Simulation summary

an independent-particle absorption spectrum (r2SCAN+U) predicts that alpha-Cu3V2O8 [P-1] has a limiting solar efficiency of a film 100 nm thick of 16.0 %.
an independent-particle absorption spectrum (r2SCAN+U) predicts that Ba2CuO3 [Cmcm] has a limiting solar efficiency of a film 100 nm thick of 16.0 %.
an independent-particle absorption spectrum (r2SCAN+U) predicts that α-V2O5 [Pmmn] has a limiting solar efficiency of a film 100 nm thick of 5.9 %.